Computed values

Ag₂HgSnSe₃S [Cm] by r2SCAN+rVV10 → n(Ag 4d) per atom summed over filled states 9.8, VBM-referenced center of mass of the occupied Ag 4d partial DOS -3.38 eV, n(Hg 5d) per atom summed over filled states 10, VBM-referenced center of mass of the occupied Hg 5d partial DOS -6.85 eV, n(Sn 5s) per atom summed over filled states 1.3, VBM-referenced center of mass of the occupied Sn 5s partial DOS -8.54 eV
C12H12Cl4Cu2N6 [C2/c] by r2SCAN+rVV10 → n(Cu 3d) per atom summed over filled states 9.3, VBM-referenced center of mass of the occupied Cu 3d partial DOS -2.30 eV, n(C 2p) per atom summed over filled states 2.6, VBM-referenced center of mass of the occupied C 2p partial DOS -5.65 eV, n(N 2p) per atom summed over filled states 3.7, VBM-referenced center of mass of the occupied N 2p partial DOS -5.60 eV
CaRh₂Sn [Fm3̄m] by r2SCAN → n(Rh 4d) per atom summed over filled states 8.7, DOS-weighted average of E − E_F over occupied Rh 4d states -2.50 eV, n(Sn 5s) per atom summed over filled states 1.4, DOS-weighted average of E − E_F over occupied Sn 5s states -8.37 eV, n(Sn 5p) per atom summed over filled states 2.9, DOS-weighted average of E − E_F over occupied Sn 5p states -3.74 eV
AgGeNbO5 [C2/c] by r2SCAN → n(Nb 4d) per atom summed over filled states 2.5, VBM-referenced center of mass of the occupied Nb 4d partial DOS -4.79 eV, n(O 2p) per atom summed over filled states 5.0, VBM-referenced center of mass of the occupied O 2p partial DOS -3.44 eV
BaMn2O4 [P21/m] by r2SCAN+U → n(Ba 5p) per atom summed over filled states 5.9, VBM-referenced center of mass of the occupied Ba 5p partial DOS -12.10 eV, n(Mn 3d) per atom summed over filled states 4.9, VBM-referenced center of mass of the occupied Mn 3d partial DOS -3.74 eV, n(O 2p) per atom summed over filled states 5.1, VBM-referenced center of mass of the occupied O 2p partial DOS -3.38 eV
SrGeBi [Cmcm] by r2SCAN+rVV10 → n(Ge 4s) per atom summed over filled states 1.6, DOS-weighted average of E − E_F over occupied Ge 4s states -8.20 eV, n(Ge 4p) per atom summed over filled states 3.3, DOS-weighted average of E − E_F over occupied Ge 4p states -2.34 eV, n(Bi 6s) per atom summed over filled states 1.9, DOS-weighted average of E − E_F over occupied Bi 6s states -10.86 eV
ScTiIrGa [P4mm] by r2SCAN → n(Ga 4s) per atom summed over filled states 1.2, DOS-weighted average of E − E_F over occupied Ga 4s states -7.15 eV, n(Ga 4p) per atom summed over filled states 2.5, DOS-weighted average of E − E_F over occupied Ga 4p states -3.24 eV
Zr₄Pd₂In₅ [P2/m] by r2SCAN → n(Zr 4d) per atom summed over filled states 3.0, DOS-weighted average of E − E_F over occupied Zr 4d states -1.98 eV, n(Pd 4d) per atom summed over filled states 9.2, DOS-weighted average of E − E_F over occupied Pd 4d states -3.79 eV, n(In 5s) per atom summed over filled states 1.1, DOS-weighted average of E − E_F over occupied In 5s states -5.89 eV